Q: What does HSE06 give for a calcium-on-molybdenum substitution in molybdenite (MoS₂) (P6₃/mmc) (remark: further charges may be stable)?
A: The zero phonon line (hole capture at charge -2) is 0.81 eV, the relaxation energy (hole capture at charge -2) is 0.03 eV, the emission peak if radiative (hole capture at charge -2) is 0.78 eV and the emission width at 300 K (hole capture at charge -2) is 0.10 eV.

Q: What does r2SCAN+rVV10 give for PbO (I4/m) (shear strain of +3.6% between the [100] and [001] directions)?
A: The lowest optical phonon at the zone centre (negative if imaginary) is 21.64 cm⁻¹.

Q: What does PBEsol give for the Cs₅CuSb₂(112̄0) surface (R3̄m) (12.7 Å thick film)?
A: The surface energy is 0.21 J/m2.

Task: estimate the r2SCAN+rVV10 result for GaSnBr5 (Cc).
Answer: nearest neighbours (Ga–Br) 2.31 Å and nearest neighbours (Sn–Br) 2.56 Å

Q: What does r2SCAN+rVV10 give for ZrO₂(001) (baddeleyite structure) with a Bi(0001) overlayer (remark: this method failed a lab check: a work of adhesion's change between two substrates)?
A: The work of separation is 0.43 J/m², the work of adhesion (at most twice the metal's surface energy) is 0.43 J/m² and the contact angle is 67 degrees.

Task: estimate the r2SCAN result for SrPdGeN (P4/nmm).
Answer: phonon energy below which half of the resistivity at 77 K lies 15 meV

Q: What does r2SCAN shifted to the HSE06 gap give for RbLiScF₅ (C2/c)?
A: The refractive index at 589 nm (at 12° from c) is 1.40, the refractive index at 589 nm (at 36° from a) is 1.42 and the refractive index at 589 nm (along b) is 1.43.

Q: What does r2SCAN+U give for double perovskite Ca₂FeWO₆?
A: The shear modulus is 65 GPa and the Young's modulus is 171 GPa.

Q: What does r2SCAN give for FrCuInF₆ (Imma)?
A: The formation energy is -2.56 eV/atom.

Task: estimate the HSE06 result for Ba₃Ni (Cmmm) (remark: without LO-TO splitting).
Answer: highest zone-center phonon 114 cm-1

Task: estimate the r2SCAN result for Cs₂PdHg₂H₄ (I4/mmm).
Answer: nearest neighbours (Pd–H) 1.66 Å, nearest neighbours (Pd–Hg) 2.78 Å and nearest neighbours (Cs–H) 3.43 Å

Task: estimate the r2SCAN result for Co₃Zn₂Sn (P3̄m1).
Answer: density of states within about 0.2 eV of the Fermi level 0.408 states/eV per atom

Q: What does r2SCAN give for Sc₃Ir₂Ga (P4/mmm)?
A: The volume is 17.2 Å³/atom.

Task: estimate the r2SCAN result for Ag₂Zr₃OF₁₂ (R3̄m).
Answer: bulk modulus 82 GPa

Q: What does r2SCAN give for Nb₄NiBi₂ (I4/mcm)?
A: The shear modulus is 56.2 GPa, the Young's modulus is 145 GPa, the Poisson ratio is 0.29, the density is 10.1 g/cm³, the hydrostatic bulk modulus is 110 GPa and the universal anisotropy index is 0.20.

Q: What does r2SCAN give for inverse perovskite Sc₃InN (-2.4% [110] uniaxial strain)?
A: The lowest optical phonon at the zone centre (negative if imaginary) is 151.6 cm⁻¹.

Task: estimate the r2SCAN+U result for BaSrTiF₆ (C2/m).
Answer: density 4.59 g/cm³ and energy above competing phases 71 meV/atom

Q: What does r2SCAN give for KLaO₂ (P6₃/mmc)?
A: The bulk modulus is 70 GPa.

Task: estimate the r2SCAN result for CoGeS (P2₁).
Answer: elastic constant (C11) 286 GPa, elastic constant (C12) 58.9 GPa, elastic constant (C13) 68.3 GPa, elastic constant (C22) 320 GPa, elastic constant (C23) 50.8 GPa and elastic constant (C33) 283 GPa

Q: What does r2SCAN give for Zr₂Si (I4/mcm) (evaluated at temperature T = 300 K)?
A: The frequency below which heat is carried (50%) is 92 cm-1 and the frequency below which heat is carried (90%) is 128 cm-1.

Task: estimate the r2SCAN result for the Nb₆Tc₇Al(213̄0) surface (R3̄).
Answer: surface energy 2.99 J/m2

Task: estimate the SevenNet-0 (machine-learned potential) result for ilmenite-type ZnSnO3 (R-3) (remark: without LO-TO splitting).
Answer: highest zone-center phonon 576 cm-1

Q: What does r2SCAN+rVV10 give for amorphous C₉₃H₇ (density 2.508 g/cm³) (remark: a learned potential made the glass)?
A: The Cahill-Pohl minimum thermal conductivity at 300 K is 1.9 W/(m K), the Cahill-Pohl minimum thermal conductivity at high temperature is 4.2 W/(m K), the longitudinal speed of sound is 13.2 km/s and the transverse speed of sound is 7.77 km/s.

Q: What does r2SCAN shifted to the HSE06 gap give for CsSnF5 (P4/mmm)?
A: The onset of direct absorption at 1 per μm is 7.67 eV, the calculated onset above band gap is 0.59 eV, the onset of direct absorption at 10 per μm is 8.11 eV, the direct absorption at 589 nm is 0.00 per μm and the efficiency of an ideal solar cell 0.5 μm thick by direct absorption is 0.0 %.